Simulation summary

## Hf2TaO2N (space group Amm2)
r2SCAN meta-GGA results
unit cell volume (12 atoms): 145.6 Å³

## C20H16N14Ni (space group P-1)
r2SCAN+rVV10 results
unit cell volume (Z = 1): 522.2 Å³
volume per atom: 10.24 Å³

## Sn (space group I4_1/amd)
DFT (PBEsol) results
unit cell volume (4 atoms): 141.7 Å³

## AlNbO4 (space group P2/c)
DFT (PBEsol) results
unit cell volume (12 atoms): 120.2 Å³

## Mg2Pd3Ga (space group P-3m1)
r2SCAN+D3(BJ)-ATM results
unit cell volume (6 atoms): 89.82 Å³

## Fe2MoO6 (space group P-42_1m)
r2SCAN+U results
unit cell volume (Z = 2): 197.5 Å³
volume per atom: 10.97 Å³

## In5SnBi2SbTe (space group P1)
r2SCAN+D3(BJ)-ATM results
unit cell volume: 365.9 Å³
number of atoms in the cell: 10

## V3O5 (space group P2/c)
r2SCAN+U results
unit cell volume: 329.6 Å³
number of atoms in the cell: 32